{"formula": "P-1 HfZrO4(101) on P4/mmm TiAl(001), which rearranged", "xc": "r2SCAN+rVV10", "remark": "this method missed its lab check", "static permittivity of the film along the normal": 17.4}